First-principles data

Within GFN1-xTB (tight binding), Cu2HgBrCl2I (space group P1, No. 1) is found to have a cell volume V (7 atoms) of 198.1 Å³. Within PBE, NbAl (space group P-3m1, No. 164) is found to have a volume of the conventional unit cell of 69.89 Å³ and a number of atoms in the cell of 4. Within r²SCAN, Nb4C3P (space group P6_3/mmc, No. 194) is found to have a cell volume V of 198.2 Å³, a number of atoms in the cell of 16 and a volume per atom of 12.39 Å³. Within SevenNet-l3i5+D3(BJ) (machine-learned potential), LaLuCu2O4 (space group P-3m1, No. 164) is found to have a conventional cell volume (8 atoms) of 128.9 Å³. Sr3S2F2 (space group I2_13, No. 199) was studied in r²SCAN, where its cell volume V equals 740.3 Å³, its number of atoms in the cell equals 28 and its volume per atom equals 26.44 Å³. Within TM, Au2HgSiS3Se (space group Cm, No. 8) is found to have a unit-cell volume (Z = 2) of 360.3 Å³ and a volume per atom of 22.52 Å³. tavorite LiCo(SO4)F was studied in r²SCAN, where its unit cell volume (Z = 2) equals 176.2 Å³ and its volume per atom equals 11.01 Å³. Ac3CBi (space group Pnma, No. 62) was studied in r²SCAN, where its unit cell volume (20 atoms) equals 648.4 Å³.